With r2SCAN, we obtain for Pt₆RhMo₂ (C2/m) a R(450 nm) of 70 %, a R(550 nm) of 71 %, a R(633 nm) of 71 % and a R(650 nm) of 71 %.

Calculations on Bi₄Ca₄Sr₃ (Immm) with r2SCAN+rVV10 yield a volume per atom of 35.6 Å³ per atom.

Calculations on Pd₅NbP (P4/mmm) with r2SCAN yield a bulk modulus of elasticity of 190 GPa.

Calculations on Ti₃Ba₄O₁₀ (I4/mmm) with HSE06 yield a calculated direct gap E_g^dir of 3.34 eV and a calculated SOC-corrected band gap of 3.23 eV.